First-principles data

Within r²SCAN+rVV10, P63/mmc Mo2GaC(0001) on P6222 NbSi2(0001) is found to have a work of separation of 5.03 J/m², a shortest distance across of 2.48 Å and a contact potential of 0.53 eV. Within r²SCAN+rVV10, I41/amd YSi2(001) on Pnma ZrPtGe(100) is found to have a work of separation of 3.94 J/m², a shortest distance across of 2.45 Å and a contact potential of 0.80 eV. cubic gold(110) on tetragonal scandium vanadate (101) was studied in r²SCAN+rVV10 (remark: this method failed a lab check: work of separation), where its work of separation equals 0.702 J/m². I4/m Ti5Se4(100) on Pm-3n Cr3Si(100) was studied in r²SCAN+rVV10, where its work of separation equals 2.00 J/m², its shortest distance across equals 2.34 Å and its contact potential equals -0.74 eV. tetragonal copper gallium sulfide (103) on tetragonal copper aluminum disulfide (103), fit 4 was studied in r²SCAN+rVV10, where its work of separation equals 2.01 J/m², its shortest distance across equals 2.26 Å and its interface dipole equals -0.57 eV. Within r²SCAN+rVV10, cubic aluminum(111) on cubic ScPt(111), fit 4 is found to have a work of separation of 2.97 J/m², a shortest distance across of 2.38 Å and a contact potential of -0.238 eV. Within r²SCAN+rVV10, P-4m2 AlInAs2(112) [zincblende (110)] on P63/mmc WSe2(0001) is found to have a work of separation of 0.254 J/m², a shortest distance across of 3.42 Å and an interface dipole of 0.0514 eV. Within r²SCAN+rVV10, cubic boron nitride (100) on monoclinic bismuth vanadate (010) is found to have a work of separation of 3.93 J/m², a shortest distance across of 1.47 Å and an interface dipole of 2.49 eV. cubic gallium phosphide (110) on trigonal MgAl₂C₂(10-11) was studied in r²SCAN+rVV10, where its work of separation equals 0.742 J/m², its shortest distance across equals 2.05 Å and its interface dipole equals 1.02 eV. Within r²SCAN+rVV10, cubic zinc sulfide (110) on cubic barium sulfide (100) is found to have a work of separation of 0.402 J/m², a shortest distance across of 2.36 Å and an interface dipole of 1.59 eV. Within r²SCAN+rVV10, orthorhombic antimony trisulfide (100) on tetragonal tin monoxide (001) is found to have a work of separation of 0.246 J/m², a shortest distance across of 3.67 Å and an interface dipole of 0.196 eV. Within r²SCAN+rVV10, Fm-3m Pt(110) on Fm-3m Fe3Al(110) is found to have a work of separation of 5.04 J/m², a shortest distance across of 2.50 Å and a contact potential of 0.646 eV. Within r²SCAN+rVV10, P63/mmc Na3As(0001) on Pm-3m CsPbBr3(100) is found to have a work of separation of 0.80 J/m², a shortest distance across of 2.63 Å and an interface dipole of -1.91 eV. Within r²SCAN+rVV10, tetragonal indium sulfide (001) on orthorhombic Bi₂GeO₅(100) is found to have a work of separation of 0.90 J/m², a shortest distance across of 2.19 Å and an interface dipole of -0.05 eV. lead(111)/lithium metasilicate-type lithium metasilicate (100) was studied in r²SCAN+rVV10 (remark: this method failed a lab check: a work of adhesion's change between two substrates), where its work of separation equals 0.290 J/m², its work of adhesion (at most twice the metal's surface energy) equals 0.289 J/m² and its contact angle equals 112 degrees. Within r²SCAN+rVV10, titanium disilicide (010) (Cmcm) on cubic TiW(100) [bcc (100)] is found to have a work of separation of 4.13 J/m² and a shortest distance across of 2.46 Å. rhombohedral PdCoO₂(01-15) on rhombohedral alumina(0001), fit 2 was studied in r²SCAN+rVV10 (remark: this method failed a lab check: work of separation), where its work of separation equals 1.51 J/m². Within r²SCAN+rVV10, trigonal tin diselenide (0001) on cubic potassium magnesium fluoride (100) is found to have a work of separation of 0.25 J/m², a shortest distance across of 3.16 Å and an interface dipole of 0.06 eV. Within r²SCAN+rVV10, cubic TiRe(100) on cubic magnesium oxide (100), fit 2 (remark: this method failed a lab check: work of separation) is found to have a work of separation of 2.52 J/m². Within r²SCAN+rVV10, trigonal calcium magnesium nitride (10-11) on tetragonal copper indium diselenide (110) is found to have a work of separation of 0.763 J/m², a shortest distance across of 2.00 Å and an interface dipole of -2.35 eV. Pnma MoO3(100) on P63mc InN(10-10) was studied in r²SCAN+rVV10, where its work of separation equals 0.54 J/m², its shortest distance across equals 2.25 Å and its interface dipole equals 1.42 eV. Within r²SCAN+rVV10, tetragonal thulium oxyiodide (001) on cubic sodium oxide (111) is found to have a work of separation of 0.19 J/m², a shortest distance across of 3.21 Å and an interface dipole of 0.15 eV. Within r²SCAN+rVV10, tetragonal copper zinc germanium selenide (101) on cubic cadmium selenide (110) is found to have a work of separation of 0.69 J/m², a shortest distance across of 2.31 Å and an interface dipole of 0.25 eV. Within r²SCAN+rVV10, monoclinic zinc metasilicate (110) on tetragonal copper indium sulfide (101) is found to have a work of separation of 0.917 J/m², a shortest distance across of 2.12 Å and an interface dipole of 0.456 eV. ruthenium(0001)/monazite-type lanthanum phosphate (001) was studied in r²SCAN+rVV10 (remark: this method failed a lab check: a work of adhesion's change between two substrates), where its work of separation equals 1.05 J/m², its work of adhesion (at most twice the metal's surface energy) equals 1.05 J/m² and its contact angle equals 132 degrees. hexagonal molybdenum phosphide (10-10) on monoclinic Ba₃As₁₄(001) was studied in r²SCAN+rVV10 (remark: this method failed a lab check: work of separation), where its work of separation equals 0.584 J/m². Within r²SCAN+rVV10, rhombohedral PdCoO₂(01-12) on cubic gadolinium oxide (110) (remark: this method failed a lab check: work of separation) is found to have a work of separation of 1.23 J/m². tetragonal zinc silicon arsenide (110) on cubic potassium bromide (100) was studied in r²SCAN+rVV10, where its work of separation equals 0.229 J/m², its shortest distance across equals 2.38 Å and its interface dipole equals 1.19 eV. rhombohedral bismuth telluride (0001) on rhombohedral SnSb₂Te₄(0001) was studied in r²SCAN+rVV10, where its work of separation equals 0.322 J/m² and its shortest distance across equals 3.89 Å. rhodium(111)/Li-terminated γ-LiAlO2-type lithium aluminate (101) was studied in r²SCAN+rVV10 (remark: this method failed a lab check: a work of adhesion's change between two substrates), where its work of separation equals 0.86 J/m², its work of adhesion (at most twice the metal's surface energy) equals 0.86 J/m² and its contact angle equals 133 degrees. cubic magnesium sulfide (100) on cubic lanthanum nitride (100) was studied in r²SCAN+rVV10, where its work of separation equals 1.24 J/m², its shortest distance across equals 2.56 Å and its interface dipole equals 1.79 eV. hexagonal BaAgP(10-10) on cubic barium oxide (100) was studied in r²SCAN+rVV10, where its work of separation equals 0.61 J/m², its shortest distance across equals 2.28 Å and its interface dipole equals 1.54 eV.